Computed values

## Sn4O(PO4)2 (I-42m)
r2SCAN+rVV10 results
volume of the conventional unit cell (30 atoms): 507.3 Å³

## Al₂InN₂Sb (P3m1)
r2SCAN results
volume of the conventional unit cell: 108.4 Å³
number of atoms in the cell: 6

## In3Al8AsP12 (P1)
r2SCAN results
volume of the conventional unit cell (24 atoms): 527.0 Å³

## GaAlSc₂N₄ (Pmmm)
PBEsol results
volume of the conventional unit cell: 81.60 Å³
number of formula units Z: 1

## hexagonal Y₂O₂S (P3̄m1)
SevenNet-0 (machine-learned potential) results
volume of the conventional unit cell: 83.94 Å³
number of atoms in the cell: 5

## HgGeSe (Pmn21)
PET-OMAD-S (machine-learned potential) results
volume of the conventional unit cell: 147.7 Å³
number of atoms in the cell: 6
volume per atom: 24.61 Å³

## SnPbZnMgTe₄ (P2/m)
SevenNet-l3i5 (machine-learned potential) results
volume of the conventional unit cell (Z = 1): 238.0 Å³

## PdRe₄V₂Ti₃ (P4/mmm)
r2SCAN results
volume of the conventional unit cell (Z = 4): 582.4 Å³
volume per atom: 14.56 Å³

## LiNaCl2 (I-42d)
PBEsol results
volume of the conventional unit cell: 386.7 Å³
number of formula units Z: 4

## Sn3Si3N8 (C2)
PBEsol results
volume of the conventional unit cell: 338.1 Å³
number of formula units Z: 2
volume per atom: 12.08 Å³

## SiS₂ (C2/c)
MACE-MPA-0 (machine-learned potential) results
volume of the conventional unit cell: 1104 Å³
number of formula units Z: 16
volume per atom: 23.00 Å³

## TiK₂F₄Cl₂ (C2/m)
SevenNet-0+D3(BJ) (machine-learned potential) results
volume of the conventional unit cell (Z = 2): 345.2 Å³

## CoP₃ (Im3̄)
LDA results
volume of the conventional unit cell (32 atoms): 437.8 Å³

## GeTiS2Se2 (P3m1)
r2SCAN+rVV10 results
volume of the conventional unit cell (Z = 2): 254.0 Å³

## ZnMgCd₄Se₅Te (Cm)
PET-OMat-S (machine-learned potential) results
volume of the conventional unit cell: 705.9 Å³
number of formula units Z: 2
volume per atom: 29.41 Å³

## Al₆Zn₃La₂ (P6̄2m)
r2SCAN results
volume of the conventional unit cell (Z = 1): 221.4 Å³
volume per atom: 20.13 Å³

## Mn₈Be₆Si₆O₂₄SeS (P23)
r2SCAN results
remark: not the ground state
volume of the conventional unit cell: 572.4 Å³
number of atoms in the cell: 46

## HgF (I4/mmm)
LDA results
volume of the conventional unit cell (8 atoms): 136.0 Å³

## Ag3BrI2 (Imm2)
PBEsol results
volume of the conventional unit cell: 383.0 Å³
number of formula units Z: 2
volume per atom: 31.91 Å³

## C₇H₄Ag₂O₆S (P1̄)
r2SCAN+rVV10 results
volume of the conventional unit cell (40 atoms): 435.2 Å³
volume per atom: 10.88 Å³

## Y4Sc2AlInN8 (Pm)
MACE-MPA-0 (machine-learned potential) results
volume of the conventional unit cell: 206.9 Å³
number of atoms in the cell: 16

## NbTiC₂ (R3̄m)
AM05 results
volume of the conventional unit cell (hexagonal axes, Z = 3): 125.3 Å³
volume per atom: 10.44 Å³

## MgNaAgSnS4 (I-4)
LDA results
volume of the conventional unit cell: 375.8 Å³
number of atoms in the cell: 16

## Mg₁₀C₉N₁₈BrCl (P3m1)
r2SCAN+rVV10 results
volume of the conventional unit cell: 457.5 Å³
number of formula units Z: 1
volume per atom: 11.73 Å³